{"formula": "SnZrGeSiO8", "sg": "P-1", "xc": "GGA-PBE", "unit cell volume [Å³]": 130.9, "number of atoms in the cell": 12}
{"formula": "Co4Sb9As3", "sg": "R-3", "xc": "r2SCAN+rVV10", "unit-cell volume (hexagonal axes) [Å³]": 2057, "number of atoms in the cell": 96, "volume per atom [Å³]": 21.43}